First-principles data

Task: estimate the r2SCAN result for Y6Ni2Ru (space group #71).
Answer: energy above hull 48 meV/atom, cohesive energy 4.73 eV/atom, states at Fermi level 0.91 per eV per atom, unenhanced Sommerfeld coefficient 19.35 mJ/(mol K²) and density 5.84 g/cm³

Q: What does r2SCAN give for Mg7Au2Ga (space group #156)?
A: The energy above hull is 56 meV/atom, the cohesive energy is 2.49 eV/atom, the states at Fermi level is 0.35 per eV per atom, the unenhanced Sommerfeld coefficient is 8.2 mJ/(mol K²), the density is 5.07 g/cm³ and the formation energy with spin-orbit coupling is -0.341 eV/atom.

Task: estimate the r2SCAN result for Sr2ScPd4Sn3 (space group #115).
Answer: energy above hull 48 meV/atom, cohesive energy 4.17 eV/atom, states at Fermi level 0.46 per eV per atom, unenhanced Sommerfeld coefficient 10.7 mJ/(mol K²), density 7.18 g/cm³ and formation energy with spin-orbit coupling -0.788 eV/atom

Task: estimate the r2SCAN+rVV10 result for Sc3Te4 (space group Cmmm).
Answer: energy above hull 19 meV/atom, cohesive energy 4.67 eV/atom, states at Fermi level 0.34 per eV per atom, unenhanced Sommerfeld coefficient 5.60 mJ/(mol K²), density 5.45 g/cm³ and formation energy with spin-orbit coupling -1.427 eV/atom

Q: What does r2SCAN give for V2NiPd (space group P4/mmm)?
A: The energy above hull is 62 meV/atom, the cohesive energy is 4.70 eV/atom, the states at Fermi level is 0.76 per eV per atom, the unenhanced Sommerfeld coefficient is 7.20 mJ/(mol K²) and the density is 8.60 g/cm³.

Q: What does r2SCAN+U give for Bi2FeIrO8 (space group #65)?
A: The energy above hull is 99 meV/atom, the states at Fermi level is 0.22 per eV per atom, the unenhanced Sommerfeld coefficient is 6.2 mJ/(mol K²) and the density is 8.65 g/cm³.

Q: What does r2SCAN+rVV10 give for Ba2IrGa2 (space group #166)?
A: The energy above hull is 66 meV/atom, the cohesive energy is 4.08 eV/atom, the states at Fermi level is 0.71 per eV per atom, the unenhanced Sommerfeld coefficient is 8.40 mJ/(mol K²), the density is 6.50 g/cm³ and the formation energy with spin-orbit coupling is -0.452 eV/atom.

Task: estimate the r2SCAN result for Y6Pd5Zn (space group #65).
Answer: energy above hull 34 meV/atom, cohesive energy 4.69 eV/atom, states at Fermi level 0.64 per eV per atom, unenhanced Sommerfeld coefficient 18.1 mJ/(mol K²) and density 7.24 g/cm³

Q: What does r2SCAN give for TiMo3Mn2B4 (space group #38)?
A: The energy above hull is 24 meV/atom, the cohesive energy is 5.85 eV/atom, the states at Fermi level is 0.40 per eV per atom, the unenhanced Sommerfeld coefficient is 9.3 mJ/(mol K²) and the density is 7.62 g/cm³.

Q: What does r2SCAN+U give for K3Ce2EuO6 (space group #12)?
A: The energy above hull is 0.0 meV/atom, the states at Fermi level is 1.01 per eV per atom, the unenhanced Sommerfeld coefficient is 28.7 mJ/(mol K²) and the density is 5.08 g/cm³.

Q: What does r2SCAN give for Nb15MoO41 (space group C2)?
A: The energy above hull is 23 meV/atom, the cohesive energy is 6.63 eV/atom, the states at Fermi level is 0.09 per eV per atom, the unenhanced Sommerfeld coefficient is 12.5 mJ/(mol K²) and the density is 4.48 g/cm³.

Q: What does r2SCAN give for SrYIn4O8 (space group #160)?
A: The energy above hull is 120 meV/atom, the cohesive energy is 4.98 eV/atom, the states at Fermi level is 0.11 per eV per atom, the unenhanced Sommerfeld coefficient is 3.6 mJ/(mol K²) and the density is 6.00 g/cm³.

Q: What does r2SCAN give for CaLaPd2Pt6B2 (space group #191)?
A: The energy above hull is 0.0 meV/atom, the cohesive energy is 5.90 eV/atom, the states at Fermi level is 0.24 per eV per atom, the unenhanced Sommerfeld coefficient is 6.8 mJ/(mol K²), the density is 13.41 g/cm³ and the formation energy with spin-orbit coupling is -0.817 eV/atom.

Q: What does r2SCAN give for ErCo3P2 (space group Pmmn)?
A: The energy above hull is 1 meV/atom, the states at Fermi level is 0.43 per eV per atom, the unenhanced Sommerfeld coefficient is 6.06 mJ/(mol K²), the density is 8.83 g/cm³ and the net moment without 4f moments is 1.1 μB per formula unit.

Q: What does r2SCAN give for MgPt4ZnGa2 (space group R-3m)?
A: The energy above hull is 86 meV/atom, the cohesive energy is 4.61 eV/atom, the states at Fermi level is 0.41 per eV per atom, the unenhanced Sommerfeld coefficient is 7.68 mJ/(mol K²), the density is 14.21 g/cm³ and the formation energy with spin-orbit coupling is -0.622 eV/atom.

Q: What does r2SCAN give for CuZnCr4Se8 (space group #216)?
A: The energy above hull is 5 meV/atom, the cohesive energy is 3.61 eV/atom, the states at Fermi level is 0.36 per eV per atom, the unenhanced Sommerfeld coefficient is 11.8 mJ/(mol K²) and the density is 5.62 g/cm³.

Q: What does r2SCAN give for ZrPdGa2 (space group #62)?
A: The energy above hull is 0.0 meV/atom, the cohesive energy is 4.60 eV/atom, the states at Fermi level is 0.14 per eV per atom, the unenhanced Sommerfeld coefficient is 1.32 mJ/(mol K²) and the density is 8.40 g/cm³.

Q: What does r2SCAN give for SrMgPtGe2 (space group I-4m2)?
A: The energy above hull is 42 meV/atom, the cohesive energy is 4.09 eV/atom, the states at Fermi level is 0.29 per eV per atom, the unenhanced Sommerfeld coefficient is 3.40 mJ/(mol K²), the density is 7.33 g/cm³ and the formation energy with spin-orbit coupling is -0.690 eV/atom.

Q: What does r2SCAN give for Y2Pd2Al (space group #71)?
A: The energy above hull is 24 meV/atom, the cohesive energy is 4.90 eV/atom, the states at Fermi level is 0.57 per eV per atom, the unenhanced Sommerfeld coefficient is 6.65 mJ/(mol K²) and the density is 6.64 g/cm³.

Task: estimate the r2SCAN result for Mg5Zr (space group #123).
Answer: energy above hull 18 meV/atom, cohesive energy 2.36 eV/atom, states at Fermi level 0.42 per eV per atom, unenhanced Sommerfeld coefficient 5.88 mJ/(mol K²) and density 2.64 g/cm³

Q: What does r2SCAN give for Ca4Ga3 (space group #166)?
A: The energy above hull is 89 meV/atom, the cohesive energy is 2.80 eV/atom, the states at Fermi level is 0.52 per eV per atom, the unenhanced Sommerfeld coefficient is 8.47 mJ/(mol K²) and the density is 3.16 g/cm³.

Q: What does r2SCAN+rVV10 give for Y2SbTe (space group #166)?
A: The energy above hull is 0.0 meV/atom, the cohesive energy is 5.02 eV/atom, the states at Fermi level is 0.39 per eV per atom, the unenhanced Sommerfeld coefficient is 3.68 mJ/(mol K²), the density is 6.05 g/cm³ and the formation energy with spin-orbit coupling is -1.523 eV/atom.

Q: What does r2SCAN+rVV10 give for AgSnGeTe3 (space group P21/m)?
A: The energy above hull is 93 meV/atom, the cohesive energy is 3.10 eV/atom, the states at Fermi level is 0.30 per eV per atom, the unenhanced Sommerfeld coefficient is 4.20 mJ/(mol K²), the density is 6.75 g/cm³ and the formation energy with spin-orbit coupling is -0.065 eV/atom.

Q: What does r2SCAN+U+rVV10 give for NaMo2O2Cl6 (space group C2/m)?
A: The energy above hull is 24 meV/atom, the states at Fermi level is 0.22 per eV per atom, the unenhanced Sommerfeld coefficient is 5.8 mJ/(mol K²) and the density is 3.29 g/cm³.

Task: estimate the r2SCAN result for Y2AlGe3 (space group Pnma).
Answer: energy above hull 6 meV/atom, cohesive energy 4.63 eV/atom, states at Fermi level 0.35 per eV per atom, unenhanced Sommerfeld coefficient 4.92 mJ/(mol K²) and density 5.54 g/cm³

Q: What does r2SCAN give for BaAgZn2 (space group #59)?
A: The energy above hull is 70 meV/atom, the cohesive energy is 2.16 eV/atom, the states at Fermi level is 0.51 per eV per atom, the unenhanced Sommerfeld coefficient is 4.84 mJ/(mol K²) and the density is 6.11 g/cm³.

Task: estimate the r2SCAN result for CaLa4Al2 (space group R-3m).
Answer: energy above hull 67 meV/atom, cohesive energy 3.79 eV/atom, states at Fermi level 0.73 per eV per atom, unenhanced Sommerfeld coefficient 12.11 mJ/(mol K²) and density 4.85 g/cm³

Task: estimate the r2SCAN result for FrAuGa (space group Cmce).
Answer: energy above hull 0.0 meV/atom, states at Fermi level 0.03 per eV per atom, unenhanced Sommerfeld coefficient 0.24 mJ/(mol K²), density 7.42 g/cm³ and formation energy with spin-orbit coupling -0.325 eV/atom

Task: estimate the r2SCAN+rVV10 result for La8Ir3PtTe4 (space group #166).
Answer: energy above hull 25 meV/atom, cohesive energy 5.90 eV/atom, states at Fermi level 0.79 per eV per atom, unenhanced Sommerfeld coefficient 29.9 mJ/(mol K²), density 8.25 g/cm³ and formation energy with spin-orbit coupling -1.320 eV/atom

Q: What does r2SCAN give for BaSrAgAu (space group #38)?
A: The energy above hull is 15 meV/atom, the cohesive energy is 3.06 eV/atom, the states at Fermi level is 0.67 per eV per atom, the unenhanced Sommerfeld coefficient is 6.28 mJ/(mol K²), the density is 6.72 g/cm³ and the formation energy with spin-orbit coupling is -0.530 eV/atom.

Task: estimate the r2SCAN result for Ca2IrGa3 (space group R-3m).
Answer: energy above hull 99 meV/atom, cohesive energy 3.89 eV/atom, states at Fermi level 0.39 per eV per atom, unenhanced Sommerfeld coefficient 5.58 mJ/(mol K²), density 7.11 g/cm³ and formation energy with spin-orbit coupling -0.583 eV/atom

Q: What does r2SCAN give for TiZn6 (space group #166)?
A: The energy above hull is 26 meV/atom, the cohesive energy is 2.05 eV/atom, the states at Fermi level is 0.48 per eV per atom, the unenhanced Sommerfeld coefficient is 7.84 mJ/(mol K²) and the density is 6.90 g/cm³.